First-principles data

## B2Ba2Be2O7 (P-6c2, no. 188)
r2SCAN shifted to the HSE06 gap results
long-wavelength index of refraction: 1.71
clamped-ion dielectric permittivity ε(∞): 2.93
refractive index n (λ = 589 nm): 1.73
birefringence Δn at long wavelengths: 0.033
refractive-index anisotropy at 589 nm: 0.034
Abbe number (νd): 61

## MgPdSn (Pnma, no. 62)
DFT (r2SCAN) results
atomic volume: 20 Å³ per atom

## In2Te3 (diindium tritelluride) (Cc, no. 9)
r2SCAN and r2SCAN+rVV10 results
remark: signs depend on the cell's orientation
electronic contribution to the electro-optic coefficient r33: 12.2 pm/V
electronic contribution to the electro-optic coefficient r13: -2.90 pm/V
electronic contribution to the electro-optic coefficient r11: 4.08 pm/V
electronic contribution to the electro-optic coefficient r51: -2.74 pm/V
electronic contribution to the electro-optic coefficient r53: 1.09 pm/V
electronic contribution to the electro-optic coefficient r23: -1.15 pm/V

## Fm-3m TbN(100) on P41212 TeO2(100)
r2SCAN+rVV10 results
work per unit area to separate the interface into two free surfaces: 0.96 J/m²
minimum atom–atom distance between film and substrate: 2.02 Å
interface dipole (ID): -0.73 eV

## NaBr (110) (Fm-3m) deposited on As2S3 (010) (P2_1/c)
r2SCAN+rVV10 with HSE06 band edges results
VBM of NaBr relative to As2S3: -0.447 eV
CBM of NaBr relative to As2S3: 2.19 eV

## Ba2FP (R-3m, no. 166)
r2SCAN+rVV10 results
atomic volume: 28 Å³ per atom

## CdMgSSe (P3m1, no. 156), -1% equibiaxial strain in (0001)
DD-PBE0 results
calculated minimum direct energy gap: 2.537 eV

## Ta4Ti (R-3m, no. 166), -3.6% equibiaxial strain in (0001)
DFT (r2SCAN) results
cell length a: 4.493 Å
cell length c: 14.76 Å
crystal density: 14.90 g/cm3
average nearest-neighbor distance ⟨dNN⟩: 2.771 Å
shortest Ta–X distance (X in the first shell): 2.766 Å
longest Ta bond length in the first coordination shell: 2.998 Å

## BeZnSn2As4 (I-4), (001) surface, ending in half a plane of As over ZnSn, from the bulk band edges
hybrid DFT (HSE06) results
VBM depth below vacuum: 5.2 eV

## O4TaV (P2_1/c, no. 14)
hybrid DFT (HSE06) results
calculated bandgap: 2.5 eV

## amorphous 90.7HfO2–9.3Lu2O3 (mol%)
r2SCAN+rVV10 results
remark: a learned potential made the glass
harmonic specific heat at 100 K: 0.116 J/(g K)
harmonic specific heat at 150 K: 0.170 J/(g K)
harmonic specific heat at 200 K: 0.212 J/(g K)
harmonic specific heat at 250 K: 0.244 J/(g K)
harmonic specific heat at 300 K: 0.267 J/(g K)
harmonic specific heat at 400 K: 0.296 J/(g K)

## Ge4Ti5(001) (Pnma, no. 62), outermost layer half a plane of Ti, subsurface 2 Ge, Ge, Ge, 2 Ti, 2 Ti, 2 Ti, 2 Ti, Ge, Ge, 2 Ge, 2 Ti and 2 Ge
DFT (r2SCAN) results
surface energy per unit area: 1.9 J/m²

## Sc2Se6SiSn (P-1, no. 2)
r2SCAN+rVV10 results
atomic volume: 29 Å³ per atom

## ordered Rb0.5K0.5Sn (I4_1/acd, no. 142)
r2SCAN+rVV10 results
incompressibility: 15 GPa

## GaO2V (C2/m, no. 12)
r2SCAN+U results
incompressibility: 136 GPa

## Sr2PdIn7 (P-4m2)
DFT (r2SCAN) results
Sr 4d partial density of states at the Fermi level per eV per Sr atom: 0.30
Pd 4d partial density of states at the Fermi level per eV per Pd atom: 0.25
In 5s partial density of states at the Fermi level per eV per In atom: 0.061
In 5p partial density of states at the Fermi level per eV per In atom: 0.30

## CoCuP2Zr4 (Pm, no. 6)
DFT (r2SCAN) results
ρ × λ (worst axis): 56.1 ×10⁻¹⁶ Ω m²

## CuLa2Ni3Sb4 (P-4m2, no. 115)
DFT (r2SCAN) results
D(EF): 0.31 per eV per atom

## Ga2MgTe4 (I-4, no. 82), T = 300 K
r2SCAN+rVV10 results
phonon frequency below which 50% of the heat is carried: 31 cm-1
phonon frequency below which 90% of the heat is carried: 69 cm-1

## Ni4SmSn2 (I4/mcm, no. 140)
DFT (r2SCAN) results
plasma frequency: 3.52 eV
root mean square (RMS) electron velocity on the Fermi surface: 3.57 ×10⁵ m/s
ρ0 × λ: 14.8 ×10⁻¹⁶ Ω m²
ħω_p,min: 3.19 eV
highest plasma frequency ωp in any direction: 4.09 eV
resistivity × MFP along the best axis: 11.4 ×10⁻¹⁶ Ω m²

## grumiplucite (Bi2HgS4), electrons in the conduction band
HSE06 + spin-orbit coupling results
highest power factor normalised by the relaxation time at 300 K with a Seebeck coefficient of magnitude no less than 100 microvolts per K: 2.5 ×10¹⁰ W/(m K² s)

## Ba5O14Sc6 (Cmc2_1, no. 36)
r2SCAN shifted to the HSE06 gap results
long-wavelength index of refraction: 1.83
clamped-ion dielectric permittivity ε(∞): 3.35
refractive index n (λ = 589 nm): 1.86
birefringence Δn at long wavelengths: 0.019
refractive-index anisotropy at 589 nm: 0.018
Abbe number (νd): 37

## AuBaGaPdSn (P4/nmm, no. 129)
DFT (r2SCAN) results
atomic volume: 24 Å³ per atom

## S5Sr4Zn (I4/mmm, no. 139)
SevenNet-l3i5+D3(BJ) (machine-learned potential) results
G_VRH: 29.28 GPa
VRH-averaged elastic modulus E: 74.42 GPa
C11: 90.30 GPa
C12: 44.13 GPa
C13: 25.80 GPa
C33: 115.2 GPa